| Compound | Space group | Method | Incompressibility [GPa] |
|---|---|---|---|
| Sr5Mg2Zn | Pbam | r2SCAN | 18 |